First-principles data

r2SCAN+rVV10 gives Pd2AgTe (Fm-3m) a volume of 17.4 Å³ per atom.

DFT (r2SCAN) gives ScCrO2(OH)2 (Cc) (remark: the magnetic order is undecided) a largest atomic moment of 2.41 μB, a magnetisation of 0.51 T and a lead of parallel spins over the best other order of 0.0 meV per magnetic atom.

DFT (LDA) predicts that a (0001) film of lithium metal (Li) (approximately 10 Å thick) has a density of states within about 0.2 eV of the Fermi level of 0.517 states/eV per atom.

SevenNet-0 (machine-learned potential) predicts that IrCuAl (P3m1) has a shear modulus (Hill average) of 47.63 GPa, a Young's modulus (Hill average) of 132.2 GPa, an elastic constant C11 of 284.3 GPa, an elastic constant C12 of 179.5 GPa, an elastic constant C13 of 132.6 GPa and an elastic constant C33 of 313.9 GPa.

DFT (r2SCAN) gives Sm2OTeF2 (P6_3/m) (remark: 4f levels left out) a computed least direct gap of 2.66 eV.

DFT (r2SCAN) gives TlAu3S2 (P-3m1) a computed band gap of 0.98 eV.

MACE-MPA-0 (machine-learned potential) gives HfZr2N3 (I4/mmm) a lowest optical phonon at the zone centre (negative if imaginary) of 106.6 cm⁻¹.

VASP (r2SCAN) predicts that GaP:Mg (N_Mg = 1×10¹⁵ cm⁻³, ε = +0.39%) (remark: the next with an even envelope) has a splitting to the next level of 22.4 meV.

r2SCAN with spin-orbit coupling predicts that RbAg3Te2 (C2/m) has a band gap with spin-orbit coupling in r2SCAN of 0.53 eV.

r2SCAN+rVV10 predicts that InSb5 (P-3m1) has a density of 7.00 g/cm³, an energy above competing phases of 83 meV/atom, a cohesive energy of 2.75 eV/atom and a states at Fermi level of 0.50 per eV per atom.

In the lab, FeOF (P42/mnm) shows an ordered moment of 4.8 μB (for Fe, 4.2 K). r2SCAN+U gives FeOF (P213) a largest atomic moment of 3.89 μB, a magnetisation of 0.00 T and a lead of parallel spins over the best other order of -183 meV per magnetic atom.

Experimentally, NaNO3 (R-3c) has a density of 2.257 g/cm³ (trigonal) and a cohesive energy of 1795.4 kJ/mol (enthalpy of atomisation at 298.15 K). DFT (r2SCAN) gives soda niter (sodium nitrate) a density of 2.32 g/cm³, an energy above competing phases of -249 meV/atom and a cohesive energy of 3.88 eV/atom.

rev-vdW-DF2 gives a sheet of Ge4SSe3 (Pmc21) (1 layer) a cleavage energy of 0.49 J/m².

DFT (PBEsol) predicts that niobium dicarbide (NbC2) (P6/mmm) (using the NbB2 cell parameters) has a density of states within about 0.2 eV of the Fermi level of 0.505 states/eV per atom and a mean Fermi velocity of 7.626 10⁵ m/s.

r2SCAN+rVV10 gives CrSeBr (Pmmn) (remark: the magnetic order is undecided) a net magnetic moment of 1.00 μB per atom.

DFT (LDA) gives Al2NP (R-3m) a lowest optical phonon at the zone centre (negative if imaginary) of 230.0 cm⁻¹.